First-principles data

| Compound | Space group | System | Theory | Remark | Result | lab value |
|---|---|---|---|---|---|---|
| Fe2NiAlC | No. 123 | - | PBEsol+DMFT | - | electronic heat capacity coefficient 31.265 mJ/(mol K²) | - |
| Rh5Pd | No. 164 | - | PBEsol+DMFT | - | electronic heat capacity coefficient 22.074 mJ/(mol K²) | - |
| BaVNiAs2 | No. 119 | - | PBEsol+DMFT | - | electronic heat capacity coefficient 37.935 mJ/(mol K²) | - |
| ZrMo3CN3 | No. 156 | in the TiMo3CN3 lattice | PBEsol+DMFT | - | electronic heat capacity coefficient 7.216 mJ/(mol K²) | - |
| Sc4IrIn3 | No. 123 | - | DFT-r2SCAN | - | formation energy relative to the convex hull 5 meV per atom; atomisation energy per atom 4.50 eV/atom; DOS at the Fermi level 0.46 per eV per atom; unrenormalised electronic heat capacity coefficient 8.64 mJ/(mol K²); mass per unit volume 7.12 g/cm³; formation energy E_f calculated with spin–orbit coupling (SOC) -0.693 eV/atom | - |
| Ta12.8Hf10.3Ge8.1O68.8 glass | - | - | r2SCAN+rVV10 | a learned potential made the glass | vibrational entropy S_vib at room temperature 2.39 k_B per atom; phonon zero-point energy 72.6 meV per atom | - |
| TiPdAgAl | No. 216 | - | DFT-r2SCAN | - | formation energy relative to the convex hull 85 meV per atom; atomisation energy per atom 4.25 eV/atom; DOS at the Fermi level 0.48 per eV per atom; unrenormalised electronic heat capacity coefficient 4.56 mJ/(mol K²); mass per unit volume 7.68 g/cm³ | - |
| Tl3RhO3 | No. 11 | - | r2SCAN+rVV10 | - | formation energy relative to the convex hull 0.0 meV per atom; atomisation energy per atom 3.84 eV/atom; DOS at the Fermi level 0.05 per eV per atom; unrenormalised electronic heat capacity coefficient 0.84 mJ/(mol K²); mass per unit volume 10.24 g/cm³; formation energy E_f calculated with spin–orbit coupling (SOC) -0.732 eV/atom | - |
| Sc2HfNi4Ge2Si2 | No. 71 | - | DFT-r2SCAN | - | formation energy relative to the convex hull 12 meV per atom; atomisation energy per atom 5.38 eV/atom; DOS at the Fermi level 0.54 per eV per atom; unrenormalised electronic heat capacity coefficient 14.0 mJ/(mol K²); mass per unit volume 7.43 g/cm³; formation energy E_f calculated with spin–orbit coupling (SOC) -0.825 eV/atom | - |
| WCo3 | No. 187 | - | DFT-r2SCAN | - | formation energy relative to the convex hull 305 meV per atom; atomisation energy per atom 5.23 eV/atom; DOS at the Fermi level 0.93 per eV per atom; unrenormalised electronic heat capacity coefficient 8.72 mJ/(mol K²); mass per unit volume 12.21 g/cm³; formation energy E_f calculated with spin–orbit coupling (SOC) 0.307 eV/atom | - |
| rock-salt HfC | Fm-3m | - | DFT-r2SCAN | - | formation energy relative to the convex hull 0.0 meV per atom; atomisation energy per atom 8.07 eV/atom; DOS at the Fermi level 0.12 per eV per atom; unrenormalised electronic heat capacity coefficient 0.54 mJ/(mol K²); mass per unit volume 12.66 g/cm³; formation energy E_f calculated with spin–orbit coupling (SOC) -1.087 eV/atom | cohesive energy 1510 kJ/mol (B1), Sommerfeld coefficient 0.75 mJ/(mol K²) (B1 (NaCl type)), density 12.3 g/cm³ (cubic, 293 K), formation enthalpy -1.193 eV/atom (B1, 298 K) |
| Zr2Pd3Au | No. 99 | - | DFT-r2SCAN | - | formation energy relative to the convex hull 0.0 meV per atom; atomisation energy per atom 5.32 eV/atom; DOS at the Fermi level 0.30 per eV per atom; unrenormalised electronic heat capacity coefficient 4.20 mJ/(mol K²); mass per unit volume 11.02 g/cm³; formation energy E_f calculated with spin–orbit coupling (SOC) -0.810 eV/atom | - |